DFT results

LiH [Fm3̄m, No. 225] / PBE / volume of the unit cell (8 atoms): 64.56 Å³
LiBaTaO4 [P4/nmm] / r²SCAN / unit-cell volume: 187.7 Å³ / number of atoms in the cell: 14
CuHfVO5 [P21/c] / r²SCAN / cell volume: 681.6 Å³ / number of atoms in the cell: 64
Hf2Fe3Al [P63/mmc] / r²SCAN / cell volume V (12 atoms): 177.7 Å³